Calculated properties

compound & space group & method & remark & result & lab value \\
\hline
rhombohedral CrF6MnNa & R3, No. 146 & GGA-PBE & - & max. atomic moment 4.11 μB; saturation magnetisation μ_0M_s 0.75 T; energy advantage of parallel spin alignment over the best alternative arrangement 7.8 meV per magnetic atom & CrF6MnNa (phase not stated): saturation moment per atom = 0.67 μB (4.2 K) \\
rhombohedral MoNScTi & R3m, No. 160 & r²SCAN & the magnetic order is undecided & max. atomic moment 0.09 μB; saturation magnetisation μ_0M_s 0.09 T; absolute spin polarisation at the Fermi level 11 %; energy advantage of parallel spin alignment over the best alternative arrangement 2 meV per magnetic atom & - \\
rhombohedral Ag3Cl6Fe & R-3, No. 148 & r2SCAN+rVV10 & - & max. atomic moment 3.91 μB; saturation magnetisation μ_0M_s 0.00 T; energy advantage of parallel spin alignment over the best alternative arrangement -22 meV per magnetic atom & - \\
tetragonal As2CuMn2Rb & P4/nmm, No. 129 & r2SCAN+rVV10 & - & max. atomic moment 3.98 μB; saturation magnetisation μ_0M_s 0.00 T; energy advantage of parallel spin alignment over the best alternative arrangement -379.6 meV per magnetic atom & - \\
monoclinic Ba2CuI2O2 & C2/m, No. 12 & r2SCAN+rVV10 & - & max. atomic moment 0.46 μB; saturation magnetisation μ_0M_s 0.00 T; energy advantage of parallel spin alignment over the best alternative arrangement -78.4 meV per magnetic atom & - \\
triclinic Fe2Na3O5 & P-1, No. 2 & r2SCAN+U & - & max. atomic moment 3.95 μB; saturation magnetisation μ_0M_s 0.53 T; energy advantage of parallel spin alignment over the best alternative arrangement -20.9 meV per magnetic atom & - \\
trigonal Na2O2V & P-3m1, No. 164 & r²SCAN & - & max. atomic moment 1.59 μB; saturation magnetisation μ_0M_s 0.00 T; absolute spin polarisation at the Fermi level 0.0 %; energy advantage of parallel spin alignment over the best alternative arrangement -24 meV per magnetic atom & - \\
hexagonal BeEuN4Si2 & P-62c, No. 190 & r²SCAN & the magnetic order is undecided & max. atomic moment 6.82 μB; saturation magnetisation μ_0M_s 0.85 T; energy advantage of parallel spin alignment over the best alternative arrangement 0.0 meV per magnetic atom & - \\
cubic CdCr4MgO8 & F-43m, No. 216 & r2SCAN+U & - & max. atomic moment 2.45 μB; saturation magnetisation μ_0M_s 0.00 T; energy advantage of parallel spin alignment over the best alternative arrangement -13 meV per magnetic atom & - \\
cubic Mn3NZn & Pm-3m, No. 221 & GGA-PBE & - & max. atomic moment 2.22 μB; saturation magnetisation μ_0M_s 0.00 T; absolute spin polarisation at the Fermi level 0.0 %; energy advantage of parallel spin alignment over the best alternative arrangement -48 meV per magnetic atom & ordered moment = 1 μB (cubic, for Mn, 4.2 K, Mn II site) \\
monoclinic FeInLi2O4 & Pm, No. 6 & r²SCAN & - & max. atomic moment 3.65 μB; saturation magnetisation μ_0M_s 0.00 T; energy advantage of parallel spin alignment over the best alternative arrangement -168 meV per magnetic atom & - \\
monoclinic MnCO3·H2O & P21/c, No. 14 & r2SCAN+U+rVV10 & - & max. atomic moment 4.27 μB; saturation magnetisation μ_0M_s 0.00 T; energy advantage of parallel spin alignment over the best alternative arrangement -9 meV per magnetic atom & - \\
rhombohedral Fe2GaPd4Sb & R-3m, No. 166 & r²SCAN & - & max. atomic moment 3.27 μB; saturation magnetisation μ_0M_s 0.00 T; absolute spin polarisation at the Fermi level 0.0 %; energy advantage of parallel spin alignment over the best alternative arrangement -24 meV per magnetic atom & - \\
cubic SbScSn3Te3 & Pm-3m, No. 221 & r2SCAN+rVV10 & - & max. atomic moment 0.31 μB; saturation magnetisation μ_0M_s 0.02 T; absolute spin polarisation at the Fermi level 28 %; energy advantage of parallel spin alignment over the best alternative arrangement 12 meV per magnetic atom & - \\
tetragonal SbTiZr & I4/mmm, No. 139 & r2SCAN+rVV10 & the magnetic order is undecided & max. atomic moment 0.12 μB; saturation magnetisation μ_0M_s 0.03 T; absolute spin polarisation at the Fermi level 13 %; energy advantage of parallel spin alignment over the best alternative arrangement 1 meV per magnetic atom & - \\
orthorhombic F4FeK & Cmc21, No. 36 & r²SCAN & - & max. atomic moment 3.92 μB; saturation magnetisation μ_0M_s 0.00 T; energy advantage of parallel spin alignment over the best alternative arrangement -104 meV per magnetic atom & - \\